Simulation summary

compound	space group	functional	calculated band gap [eV]
MgB3N3Se	P-3, No. 147	hybrid DFT (HSE06)	3.7